Computed values

compound, space group, method, cell volume (Z = 1) [Å³], volume per atom [Å³]
FeRu2Ir9, "P4/mmm, #123", DFT (r2SCAN), 167.4, 13.95